Simulation summary

formula, space group, system, functional, remark, result
Co₂Te₂BrCl, "Pmm2, No. 25", -, r²SCAN+rVV10, -, plasma energy ħω_p 0.58 eV; √⟨v_F²⟩ 1.63 ×10⁵ m/s; product of electrical resistivity ρ and carrier mean free path λ 257 ×10⁻¹⁶ Ω m²; minimum unscreened plasma frequency 0.28 eV; maximum plasma frequency 0.86 eV; ρ0λ along the best axis 133 ×10⁻¹⁶ Ω m²
ScIr₃B₄, "P6₃/m, No. 176", -, DFT-r2SCAN, -, rms thermal displacement of Sc atoms parallel to c at 298 K 0.060 angstrom; Sc RMS displacement ⊥ c at 298 K 0.060 angstrom; rms thermal displacement of Ir atoms parallel to c at 298 K 0.052 angstrom; Ir RMS displacement ⊥ c at 298 K 0.053 angstrom; rms thermal displacement of B atoms parallel to c at 298 K 0.073 angstrom; B RMS displacement ⊥ c at 298 K 0.073 angstrom
MgPb₄Se₅, "Immm, No. 71", -, DFT-PBEsol, -, Hill shear modulus 28.52 GPa; E_VRH 72.86 GPa; maximum zone-centre phonon frequency ω_max of the modelled cell 210.0 1/cm; polycrystalline Poisson's ratio ν (Hill average) 0.277; longitudinal sound velocity vl (polycrystalline) 3.467 km/s; polycrystalline shear wave velocity 1.925 km/s
Ca2Zn2P3, C2/m, holes, HSE06+SOC, -, peak thermoelectric power factor per relaxation time at 300 K 8.2 ×10¹⁰ W/(m K² s); peak thermoelectric power factor per relaxation time at 600 K 16 ×10¹⁰ W/(m K² s); peak thermoelectric power factor per relaxation time at 900 K 23 ×10¹⁰ W/(m K² s)
Lu₂CuAl₃, "Cm, No. 8", -, DFT-HSE06, -, θD^el 341.4 K
ZrTaN, P4/nmm, -, "r²SCAN, intrinsic part, bands filled at 300 K", two meshes differ by 15, r2SCAN spin Hall conductivity with spin polarization parallel to the spin current 30 ħ/e S/cm
Ca2TiVO6, P21/c, -, r²SCAN+U, -, magnetization 0.11 T
Sr₂BiIrO₆(001) slab, "P2₁/c, No. 14", "O termination above 2 Sr and, on the other side, 2 O termination above BiIr", DFT-r2SCAN, -, average surface energy 0.94 J/m^2; half the trace of the mean surface stress tensor (tensile positive) 0.4 N/m
ZnAl2Si2, P3, -, DFT-r2SCAN, -, volumetric mass density 3.33 g/cm³; signed distance to the hull of all other phases (positive above) 72 meV atom⁻¹; E_coh 3.53 eV/atom; electronic density of states at the Fermi level N(EF) 0.23 per eV per atom
RuN₃Cl₂, "P1̄, No. 2", -, r²SCAN+rVV10, -, B0 24 GPa
Pd5AuP, P4/mmm, -, DFT-r2SCAN, -, absorptive part of the interband relative permittivity at 3 eV 13; absorptive part of the interband relative permittivity at 5 eV 6.0
Sr₂MnRh₂, "Immm, No. 71", -, DFT-r2SCAN, -, average volume per atom 23.1 Å³/atom